Calculated properties

crystal & theory & remark & result \\
\hline
MoB2 (10-14) on Cu (111), lattice match 2 & r²SCAN+rVV10 & - & work of separation W_sep 3.20 J m⁻²; shortest film–substrate distance 2.05 Å; work function of MoB2 minus that of Cu -0.0569 eV \\
Ba(110) on Li-ended LiAlO2(101) (γ-LiAlO2 structure) & r²SCAN+rVV10 & this method failed a lab check: a work of adhesion's change between two substrates & work of separation W_sep 0.650 J m⁻²; work of adhesion (lesser of the work of separation and twice the metal surface energy) 0.653 J m⁻²; Young's contact angle 50.4 ° \\